Calculations on GaZn2AgS4 (Fmm2) with MACE-MPA-0 (machine-learned potential) yield a volume of the unit cell of 678.7 Å³, a number of formula units Z of 4 and a volume per atom of 21.21 Å³. Calculations on AgCoF5 (C2/c) with r2SCAN+U yield a volume of the unit cell (Z = 4) of 383.3 Å³. Calculations on SrY6ThON7 (P4/mmm) with r2SCAN+rVV10 yield a volume of the unit cell of 243.7 Å³ and a number of atoms in the cell of 16. Calculations on BeZrSi (P6_3/mmc) with DFT-PBE yield a volume of the unit cell of 87.48 Å³ and a number of formula units Z of 2. With DFT-r2SCAN, we obtain for Sn3Pd2PtY3 (P-62m) a volume of the unit cell of 195.5 Å³ and a number of formula units Z of 1. With DFT-r2SCAN, we obtain for Al4RhNi2Co (Pmmm) a volume of the unit cell of 96.32 Å³ and a number of atoms in the cell of 8. Calculations on AlGa2In2As5 (R3m) with DFT-PBEsol yield a volume of the unit cell (hexagonal axes) of 747.9 Å³, a number of formula units Z of 3 and a volume per atom of 24.93 Å³. With DFT-PBEsol, we obtain for TaWN2 (P-6) a volume of the unit cell of 131.9 Å³, a number of formula units Z of 3 and a volume per atom of 10.99 Å³. Calculations on Zn6Ca2SiGe (Amm2) with PET-OMat-S (machine-learned potential) yield a volume of the unit cell of 376.6 Å³, a number of formula units Z of 2 and a volume per atom of 18.83 Å³. Calculations on Pt2MgLi3Ge2 (R3m) with DFT-PBEsol yield a volume of the unit cell (hexagonal axes, 24 atoms) of 338.4 Å³. With DFT-r2SCAN, we obtain for CdRbKCl2Br2 (Cmcm) a volume of the unit cell (28 atoms) of 912.6 Å³. With DFT-r2SCAN, we obtain for GaNiFe6N (F-43m) a volume of the unit cell (36 atoms) of 407.5 Å³.